Calculated properties

| Crystal | Space group | Method | Cell volume V (32 atoms) [Å³] |
|---|---|---|---|
| Ca3Cu2Ge3 | Cmcm | r2SCAN | 651.5 |